{"formula": "LiSbSr(001)", "sg": "Pnma", "case": "Sr termination above Sb, from the bulk band edges", "xc": "DFT-HSE06", "surface ionization potential (IP) [eV]": 2.30}
{"formula": "ordered In0.5Ga0.5S", "sg": "Cm", "case": "isolated sheet, 3 monolayers", "xc": "HSE06+D3", "remark": "doubtful", "surface ionization potential (IP) [eV]": 5.83}
{"formula": "AgInSTe", "sg": "Cc", "case": "(010) surface, 4.3 Å film", "xc": "MS1", "surface ionization potential (IP) [eV]": 5.72}
{"formula": "AgCdCuS4Si(001)", "sg": "I-4", "case": "Cu (out of AgCu) termination above 2 S, from the bulk band edges", "xc": "DFT-HSE06", "surface ionization potential (IP) [eV]": 5.82}